Simulation summary

- Sr2AuAs (Fm-3m): r2SCAN+rVV10 average QTAIM atomic volume of Sr 19.1 Å^3, average QTAIM atomic volume of Au 33.5 Å^3, average QTAIM atomic volume of As 36.4 Å^3
- La2CuN2F2 (I4/mmm, no. 139): r²SCAN average QTAIM atomic volume of La 18.5 Å^3, average QTAIM atomic volume of Cu 13.9 Å^3, average QTAIM atomic volume of N 12.8 Å^3, average QTAIM atomic volume of F 14.0 Å^3
- ZrPdAl2 (Pnma, no. 62): r²SCAN average QTAIM atomic volume of Zr 15.7 Å^3, average QTAIM atomic volume of Pd 25.6 Å^3, average QTAIM atomic volume of Al 13.2 Å^3
- K2Pt(CN)4Br2 (P2_1/c, no. 14): r²SCAN average QTAIM atomic volume of K 21.2 Å^3, average QTAIM atomic volume of Pt 14.9 Å^3, average QTAIM atomic volume of C 10.6 Å^3, average QTAIM atomic volume of N 22.4 Å^3, average QTAIM atomic volume of Br 39.3 Å^3
- K2CAsPO7 (P2_1/m, no. 11): r²SCAN average QTAIM atomic volume of K 19.9 Å^3, average QTAIM atomic volume of C 3.5 Å^3, average QTAIM atomic volume of As 17.2 Å^3, average QTAIM atomic volume of P 3.0 Å^3, average QTAIM atomic volume of O 17.0 Å^3
- La3AlGe3 (Imm2, no. 44): r²SCAN average QTAIM atomic volume of La 25.6 Å^3, average QTAIM atomic volume of Al 15.4 Å^3, average QTAIM atomic volume of Ge 29.4 Å^3
- Na3Ho2ErS6 (C2/m, no. 12): r²SCAN average QTAIM atomic volume of Na 9.3 Å^3, average QTAIM atomic volume of Ho 15.1 Å^3, average QTAIM atomic volume of Er 14.7 Å^3, average QTAIM atomic volume of S 32.4 Å^3
- Pt7Ge (Fm-3m, no. 225): r²SCAN average QTAIM atomic volume of Pt 15.7 Å^3, average QTAIM atomic volume of Ge 12.0 Å^3
- NaPd3Ge2 (Imma, no. 74): r²SCAN average QTAIM atomic volume of Na 9.8 Å^3, average QTAIM atomic volume of Pd 21.1 Å^3, average QTAIM atomic volume of Ge 16.4 Å^3
- ScPd2Sn2 (Pmmn): r²SCAN average QTAIM atomic volume of Sc 11.4 Å^3, average QTAIM atomic volume of Pd 21.6 Å^3, average QTAIM atomic volume of Sn 23.4 Å^3
- C8H20AuF6N4P (C2/m, no. 12): r2SCAN+rVV10 average QTAIM atomic volume of N 11.9 Å^3, average QTAIM atomic volume of H 5.8 Å^3, average QTAIM atomic volume of Au 30.4 Å^3, average QTAIM atomic volume of C 8.6 Å^3, average QTAIM atomic volume of P 2.1 Å^3, average QTAIM atomic volume of F 14.6 Å^3
- Cs2Y2Bi2S (I4/mmm, no. 139): r2SCAN+rVV10 average QTAIM atomic volume of Cs 43.6 Å^3, average QTAIM atomic volume of Y 17.5 Å^3, average QTAIM atomic volume of Bi 58.9 Å^3, average QTAIM atomic volume of S 28.7 Å^3
- RaSiAs2 (I-42d): r2SCAN+rVV10 average QTAIM atomic volume of Ra 31.5 Å^3, average QTAIM atomic volume of Si 14.9 Å^3, average QTAIM atomic volume of As 32.7 Å^3
- jacutingaite (HgPt2Se3): r²SCAN average QTAIM atomic volume of Hg 23.6 Å^3, average QTAIM atomic volume of Pt 19.0 Å^3, average QTAIM atomic volume of Se 22.5 Å^3
- BaPd3AsP (Cmcm, no. 63): r²SCAN average QTAIM atomic volume of Ba 27.2 Å^3, average QTAIM atomic volume of Pd 22.2 Å^3, average QTAIM atomic volume of As 20.9 Å^3, average QTAIM atomic volume of P 16.6 Å^3
- BaAs2S4 (Cc, no. 9): r2SCAN+rVV10 average QTAIM atomic volume of Ba 27.8 Å^3, average QTAIM atomic volume of As 20.7 Å^3, average QTAIM atomic volume of S 29.5 Å^3
- La2CoIr4As3 (P-4m2, no. 115): r²SCAN average QTAIM atomic volume of La 19.8 Å^3, average QTAIM atomic volume of Co 12.1 Å^3, average QTAIM atomic volume of Ir 20.6 Å^3, average QTAIM atomic volume of As 16.2 Å^3
- La4GeTe3 (I4/mmm, no. 139): r2SCAN+rVV10 average QTAIM atomic volume of La 24.6 Å^3, average QTAIM atomic volume of Ge 39.9 Å^3, average QTAIM atomic volume of Te 42.1 Å^3
- Zr2Cu2Zn (P4/mbm, no. 127): r²SCAN average QTAIM atomic volume of Zr 15.0 Å^3, average QTAIM atomic volume of Cu 17.8 Å^3, average QTAIM atomic volume of Zn 18.8 Å^3
- HfZr2Ni2Pd2As4 (Pm, no. 6): r²SCAN average QTAIM atomic volume of Hf 14.0 Å^3, average QTAIM atomic volume of Zr 13.7 Å^3, average QTAIM atomic volume of Ni 12.7 Å^3, average QTAIM atomic volume of Pd 18.5 Å^3, average QTAIM atomic volume of As 21.0 Å^3
- Mg3NiGa3Ge2 (P-62m, no. 189): r²SCAN average QTAIM atomic volume of Mg 6.2 Å^3, average QTAIM atomic volume of Ni 18.8 Å^3, average QTAIM atomic volume of Ga 18.3 Å^3, average QTAIM atomic volume of Ge 29.6 Å^3
- Y2Zn2In3 (Cmcm, no. 63): r²SCAN average QTAIM atomic volume of Y 18.2 Å^3, average QTAIM atomic volume of Zn 19.0 Å^3, average QTAIM atomic volume of In 29.1 Å^3
- La2Ni4AuSn3 (P-4m2, no. 115): r²SCAN average QTAIM atomic volume of La 22.1 Å^3, average QTAIM atomic volume of Ni 16.1 Å^3, average QTAIM atomic volume of Au 23.1 Å^3, average QTAIM atomic volume of Sn 22.6 Å^3
- CaZn3Al (I4mm, no. 107): r²SCAN average QTAIM atomic volume of Ca 14.6 Å^3, average QTAIM atomic volume of Zn 21.2 Å^3, average QTAIM atomic volume of Al 16.9 Å^3
- C5H12BaCl2O11P2 (C2/m): r2SCAN+rVV10 average QTAIM atomic volume of Ba 23.5 Å^3, average QTAIM atomic volume of H 4.2 Å^3, average QTAIM atomic volume of C 8.5 Å^3, average QTAIM atomic volume of P 3.5 Å^3, average QTAIM atomic volume of O 16.8 Å^3, average QTAIM atomic volume of Cl 28.2 Å^3
- La2NiPd3Ga2 (P3m1, no. 156): r²SCAN average QTAIM atomic volume of La 22.3 Å^3, average QTAIM atomic volume of Ni 16.7 Å^3, average QTAIM atomic volume of Pd 21.5 Å^3, average QTAIM atomic volume of Ga 17.5 Å^3
- CuZn2AlSe4 (I-42m): r²SCAN average QTAIM atomic volume of Cu 15.5 Å^3, average QTAIM atomic volume of Zn 14.5 Å^3, average QTAIM atomic volume of Al 6.4 Å^3, average QTAIM atomic volume of Se 31.6 Å^3
- K4ThMo4O16 (I4_1/a, no. 88): r²SCAN average QTAIM atomic volume of K 19.6 Å^3, average QTAIM atomic volume of Th 17.2 Å^3, average QTAIM atomic volume of Mo 10.8 Å^3, average QTAIM atomic volume of O 17.5 Å^3
- Ni5RuPt6 (Immm, no. 71): r²SCAN average QTAIM atomic volume of Ni 10.0 Å^3, average QTAIM atomic volume of Ru 13.2 Å^3, average QTAIM atomic volume of Pt 16.3 Å^3
- K2BaZn3F12 (R-3m, no. 166): r²SCAN average QTAIM atomic volume of K 22.1 Å^3, average QTAIM atomic volume of Ba 21.7 Å^3, average QTAIM atomic volume of Zn 7.6 Å^3, average QTAIM atomic volume of F 15.1 Å^3
- Nb3Mo13 (Pm-3m, no. 221): r²SCAN average QTAIM atomic volume of Nb 14.3 Å^3, average QTAIM atomic volume of Mo 16.4 Å^3
- CrGeOS (Cm, no. 8): r²SCAN average QTAIM atomic volume of Cr 12.4 Å^3, average QTAIM atomic volume of Ge 18.5 Å^3, average QTAIM atomic volume of O 14.4 Å^3, average QTAIM atomic volume of S 25.2 Å^3